Simulation summary

Task: estimate the r2SCAN+rVV10 result for tetragonal Tl2CdGeTe4 (I-42m, No. 121) (T = 300 K).
Answer: median group velocity of heat-carrying phonons along the direction of highest thermal conductivity 0.99 km/s and median relaxation time τ of the heat carriers in the direction of maximum thermal conductivity 2.1 ps

Task: estimate the r2SCAN with spin–orbit coupling result for MgCr2S4 (P-3m1).
Answer: spin-only magnetisation 0.57 T

Q: What does r2SCAN give for MgCd2O3 (P-3m1) (at 300 K)?
A: The 50% thermal conductivity accumulation frequency at 100 nm grain size is 99 cm⁻¹ and the 90% thermal conductivity accumulation frequency at 100 nm grain size is 296 cm⁻¹.

Q: What does r2SCAN give for the monoclinic Ti8O13(40-3) surface (C2/m, No. 12)?
A: The workfunction is 3.08 eV.

Q: What does a dielectric-dependent hybrid with spin–orbit coupling give for PbZr0.75Ti0.25O3/YSc0.75Lu0.25O3 on CaZr0.25Hf0.75O3(001) (remark: this method failed a lab check: barrier for electrons)?
A: The ΔEc (YSc0.75Lu0.25O3 relative to PbZr0.75Ti0.25O3) is 2.844 eV.

Q: What does r2SCAN give for tetragonal MgAg2ZrSe4 (I-4, No. 82)?
A: The hole effective mass (harmonic mean over directions) is 1.150 m_e.

Task: estimate the r2SCAN result for tetragonal Ba2Cu6As5 (I4/mmm, No. 139).
Answer: plasma frequency 4.08 eV, RMS Fermi velocity 5.49 ×10⁵ m/s, ρλ 16.7 ×10⁻¹⁶ Ω m², lowest free-carrier plasma energy 2.47 eV, largest principal value of ωp 4.68 eV and ρ × λ (best axis) 12.9 ×10⁻¹⁶ Ω m²

Task: estimate the HSE06 result for Cu2MgGeSe4 (I-4).
Answer: calculated energy gap 1.42 eV

Q: What does PBEsol give for tetragonal CuAgAl2Te4 (I-4, No. 82)?
A: The V/N is 28.3 A^3/atom.

Task: estimate the HSE06 result for cubic LiScPtSi (F-43m, No. 216) (biaxial ε∥ = -2%, (001) plane).
Answer: calculated energy gap 1.56 eV

Task: estimate the HSE06 result for the point defect Cr_{Al} in YAG (yttrium aluminium garnet) (Ia-3d, No. 230) (site 16a: 0 0 0).
Answer: E_ZPL (electron capture, initial charge +1) 4.67 eV, Franck–Condon shift for electron capture at charge +1 1.11 eV, mean phonon energy ħω for electron capture at q = +1 88 meV, lower limit of the Huang-Rhys parameter for electron capture at q = +1 12.7 and luminescence band maximum for radiative capture of an electron by the defect with charge +1 3.56 eV

Task: estimate the PBEsol result for tetragonal Sc6Co2Ni3Pt (I4mm, No. 107).
Answer: net spin moment 0.05 μB per atom

Q: What does r2SCAN with HSE06 band edges give for the Ti3Ta/amorphous HfSiO4 interface (remark: a learned potential made the glass; doubtful)?
A: The hole Schottky barrier is 4.62 eV.

Q: What does AM05 give for 2H-aluminium nitride?
A: The calculated energy gap is 4.18 eV.
Measurements on it find a band gap of 6.2 eV (2H, direct).

Q: What does r2SCAN+U give for orthorhombic BaDy2CoO5 (Immm, No. 71)?
A: The crystal density is 8.05 g/cm3 and the E_compound − E_competing phases is 12 meV/atom.

Task: estimate the r2SCAN+rVV10 result for orthorhombic FrHgAmSe3 (Cmcm, No. 63).
Answer: Am atomic magnetic moment μ(Am) 6.03 Bohr magnetons

Task: estimate the r2SCAN+D3(BJ)-ATM result for the point defect P_{i}^0 in monoclinic In3Al5PAs7 (Cm, No. 8) (cell size N_atoms = 48).
Answer: calculated maximum bandgap in the neighbourhood of the Fermi energy 0.587 eV and calculated ε(lowest unoccupied) − ε(highest occupied) 0.000 eV

Task: estimate the r2SCAN+rVV10 result for cryolite-type sodium yttrium chloride.
Answer: valence-band hole effective mass at an angle of 4° to the reciprocal axis c* 2.0 m_e, hole band mass in a direction inclined at 4° to [100] 8.3 m_e and b-axis hole effective mass 11 m_e

Task: estimate the r2SCAN result for NaLiPdF6 (P42nm).
Answer: valence-band separation Ev1 − Ev2 0.00 eV

Q: What does Boltzmann equation in r2SCAN+rVV10 give for BaNpO4 (Pbcm) (remark: without scattering by spins)?
A: The ratio of κL in the most conductive direction to that in the least conductive at 300 K (Boltzmann transport, r²SCAN) is 1.63, the lattice thermal conductivity along the least conductive direction at 300 K (BTE, r2SCAN) is 2.64 W/(m·K) and the mean phonon thermal conductivity κph at 300 K calculated using r2SCAN with van der Waals corrections is 3.69 W/(m·K).

Task: estimate the PBEsol+DMFT result for the (001) surface of ScNbSi (P4/nmm) (14.6 Å film).
Answer: largest persistent d-electron local moment in the paramagnet 0.059 Bohr magnetons, max. d-shell μ_inst 1.717 Bohr magnetons and quasiparticle mass enhancement 1.030

Task: estimate the HSE06 result for monoclinic C10H10Br4Cl2CuN2 (C2/c, No. 15).
Answer: maximum absolute site-projected moment within Cu spheres 0.60 Bohr magnetons

Q: What does r2SCAN give for tetragonal Cu2CdF8 (I422, No. 97)?
A: The electron effective mass is 4.50 m_e.

Q: What does r2SCAN with spin–orbit coupling give for orthorhombic BaP4Te2 (Pnma, No. 62) (remark: The undoped crystal's own electrons and holes change the coefficient by 10 μV/K or more up to 10¹⁸ per cm³ at 900 K, and the second set's often at heavier doping and lower temperature too. Those values hang on the gap, and on giving electrons and holes the same relaxation time. r2SCAN usually makes a gap too narrow. HSE06 gives these bands a gap of 1.64 eV)?
A: The σa/τ (undoped, 900 K) is 0.0027 ×10¹⁸ per Ω m s, the intrinsic b-axis conductivity per unit relaxation time (σb/τ) at T = 900 K is 0.0031 ×10¹⁸ per Ω m s and the relaxation-time-normalized electrical conductivity of the undoped crystal parallel to the c axis at 900 K is 0.0032 ×10¹⁸ per Ω m s.